First-principles data

compound	symmetry	theory	cell volume V (Z = 8) [Å³]
beta-BiI	C2/m	r²SCAN+D4	663.2